r2SCAN predicts that Eu2AlUO6 [Fm-3m] has a magnetic moment per formula unit of 15.0 μB.

HSE06 predicts that cubic perovskite AgMgF3 has a magnetic moment per formula unit of 0.00 μB.

r2SCAN predicts that CePaVO6 [P-31c] has a magnetic moment per formula unit of 2.00 μB.

r2SCAN predicts that Cu2MnSiS4 [I-4] has a magnetic moment per formula unit of 0.00 μB.

PBE gives full-Heusler MnRh2Ti a magnetic moment per formula unit of 4.80 μB.

PBEsol predicts that AgBiOBr2 [P21/m] has a magnetic moment per formula unit of 0.00 μB.

r2SCAN predicts that Ag3Ge2Si3P6 [I-43m] has a magnetic moment per formula unit of 0.00 μB.

r2SCAN predicts that CaSc5Al4 [P4/mmm] has a magnetic moment per formula unit of 0.00 μB.

r2SCAN gives Ti3VAl2C2 [P3m1] a magnetic moment per formula unit of 0.00 μB.

r2SCAN+rVV10 gives InSe3 [P1] a magnetic moment per formula unit of 0.00 μB.

PBEsol predicts that In2Os2O7 [Fd-3m] (remark: another spin order may be lower) has a magnetic moment per formula unit of 1.68 μB.

r2SCAN predicts that TiAuAl [P63/mmc] has a magnetic moment per formula unit of 0.00 μB.

r2SCAN predicts that GdPd2Ga2Si [Cmmm] (remark: another spin order may be lower) has a magnetic moment per formula unit of 7.07 μB.

r2SCAN gives Mn2CoNi [I-4m2] (remark: doubtful: it relaxed to a cell whose proportions differ from the given one's by over 8%; another spin order may be lower) a magnetic moment per formula unit of 9.63 μB.

r2SCAN gives AcPdSn [P-6m2] a magnetic moment per formula unit of 0.00 μB.

r2SCAN gives MgMnNi4Au2N2 [I4/mmm] (remark: not the ground state) a magnetic moment per formula unit of 3.72 μB.

r2SCAN+U predicts that Sr2FeTaO6 [P21/c] has a magnetic moment per formula unit of 0.00 μB.

PBE gives CoSi2 [P4/mmm] (remark: doubtful) a magnetic moment per formula unit of 0.18 μB.

r2SCAN gives EuBi2S4 [Pnma] a magnetic moment per formula unit of 7.0 μB.

optB88-vdW predicts that FeAu4 [R-3m] (remark: another spin order may be lower) has a magnetic moment per formula unit of 3.00 μB.

r2SCAN+rVV10 gives ZnSnSbP [Cc] a magnetic moment per formula unit of 0.00 μB.

PBE gives CdV2GeO6 [R3] (remark: another spin order may be lower) a magnetic moment per formula unit of 2.0 μB.

PBEsol gives Mo2IrB2 [P4/mbm] a magnetic moment per formula unit of 0.00 μB.

r2SCAN predicts that Rb3MoSe4 [I-43m] (remark: another spin order may be lower) has a magnetic moment per formula unit of 1.00 μB.